Calculations on NaBa2AgO4 (P4/mmm) with r2SCAN meta-GGA yield an electron mass (in the ab plane) of 0.56 m_e and an electron mass (along c) of 8.9 m_e.

Calculations on the Cd–vacancy complex (Cd(Ga)–V(Ga)) in alpha-GaN with HSE06 hybrid DFT (remark: Cd_Ga–v_Ga(-4) may not be converged; Cd_Ga–v_Ga can rearrange into a lower defect) yield a binding energy (positive if they attract) (Cd_Ga(-1) + v_Ga(-3) → Cd_Ga–v_Ga(-4)) of -1.37 eV.

Calculations on Ir3Ca on amorphous HfO2 with r2SCAN meta-GGA (remark: a learned potential made the glass) yield a work function of the parted electrode of 2.65 eV and a unrelaxed work of separation of 2.61 J/m².

Calculations on the (11-20) surface of Y2NiAs2 (P63/mmc) (4.0 Å film) with r2SCAN meta-GGA yield a calculated smallest direct gap of 0.563 eV.

With r2SCAN meta-GGA, we obtain for PrPdSn (Pnma) (remark: 4f moments left out) a net magnetic moment of 0.0 μB per atom.

Calculations on the tetragonal MnPd (110)/tetragonal HgCdTe2 (100) [zincblende (110)] interface with r2SCAN+rVV10 yield a shortest distance across of 2.66 Å and an interface dipole of -0.23 eV.

Calculations on tetragonal Ca3MgCu2 (P4/mmm) (+1% equibiaxial strain in (100)) with HSE06 hybrid DFT yield a lowest optical phonon at the zone centre (negative if imaginary) of 64.87 cm⁻¹.

With r2SCAN meta-GGA, we obtain for an oxygen–zinc divacancy (V(O)–V(Zn)) in wurtzite ZnO (P63mc) (remark: at or just beyond a band edge in HSE06) a transition level above valence band (0/-2) of 1.58 eV.

Calculations on monoclinic C14H8N2O4 (Pc) with r2SCAN+rVV10 yield a hole mass (along b) of 1.0 m_e.

Calculations on MnP-type PdSi (Pnma) (600 K) with r2SCAN meta-GGA yield a cubic forces at classical thermal displacements percent of harmonic of 27, a four phonon percent of heat carrying phonons scattering of 15 and a tunnelling percent of conductivity of 5.

With r2SCAN meta-GGA, we obtain for LuGaO3 (P63cm) a refractive indices for light polarised (across c) of 1.990 and a refractive indices for light polarised (along c) of 1.996.

Calculations on a neutral Au monovacancy (V(Au)) (next to 3 In and 6 Sc) in hexagonal ScAuIn (P-62m) (vs. pure elements, 27 atoms/cell) with BEEF-vdW (remark: doubtful: it includes the strain energy of another functional's geometry) yield a formation energy of 1.9 eV.

Calculations on tetragonal VRh6Zn (P4/mmm) with r2SCAN meta-GGA yield an interband ε2 (0.5 eV) of 131, an interband ε2 (0.75 eV) of 80, an interband ε2 (1 eV) of 79, an interband ε2 (1.25 eV) of 66, an interband ε2 (1.5 eV) of 62 and an interband ε2 (2 eV) of 50.

With DD-RSH-CAM, we obtain for interstitial Mo (Mo(i)) in molybdenite (MoS2) (P63/mmc) a zero phonon line (hole capture at charge +1) of 0.82 eV, a relaxation energy (hole capture at charge +1) of 0.05 eV, an emission peak if radiative (hole capture at charge +1) of 0.77 eV and an emission width at 300 K (hole capture at charge +1) of 0.12 eV.

With HSE06 hybrid DFT, we obtain for tetragonal Rb2Na4Be2O5 (P42/mnm) a calculated least direct gap of 4.14 eV and a calculated band gap with spin-orbit coupling of 4.14 eV.

With HSE06 hybrid DFT, we obtain for a Ga atom occupying a Zr site (Ga(Zr)) in non-crystalline Zr33.33O66.67 (site-averaged) (remark: this method failed its lab check; a learned potential made the glass) an effective correlation energy U (charge -2) of -1.02 eV.